r2SCAN+rVV10 run on CsAuSeS2 (space group C2/c, no. 15) finished: mh at 19° to the (100) plane normal = 1.1 m0, mh* (∥ b) = 2.3 m0, hole effective mass mh* at 19° from [001] = 2.8 m0
r2SCAN+rVV10 run on La4SnSe2S (space group Imma) finished: reflectance at 450 nm = 28 %, reflectance at 550 nm = 32 %, reflectance at 633 nm = 33 %, reflectance at 650 nm = 34 %